compound  space group  method  D(E_F) [per eV per atom]
Ni1 Pd2 Se4  C2/m  DFT (r2SCAN)  0.49
Ba6 N6 O1 Ru2  R-3  DFT (r2SCAN)  0.33
Ni6 Sn1 Ta1  P4/mmm  DFT (r2SCAN)  0.51
Cu1 Ni14 Ta1  P4/mmm  DFT (r2SCAN)  1.12
Br4 Eu1 Sn1  R-3m  r2SCAN+rVV10  0.17
Ir3 Ru1  Pm-3m  DFT (r2SCAN)  0.83
Co1 Fe1 V6  Pm-3  DFT (r2SCAN)  0.66
Ca2 Cu4 Ga5  Immm  DFT (r2SCAN)  0.31
Co3 Ga8 Rh2  Cmmm  DFT (r2SCAN)  0.40
O9 Ru3 Sr1  P21/m  DFT (r2SCAN)  0.38
La3 Ni4 Zn2  C2/m  DFT (r2SCAN)  0.60
N2 S1 Ti3  P63/mmc  DFT (r2SCAN)  0.33
Ga4 Ru4 Sr3  I-43m  DFT (r2SCAN)  0.30
AgAu4Zn15  P4/mmm  DFT (r2SCAN)  0.23
Ag1 Nb5  Cmmm  DFT (r2SCAN)  0.89
Ga2 Mg1 Y2  P4/mbm  DFT (r2SCAN)  0.58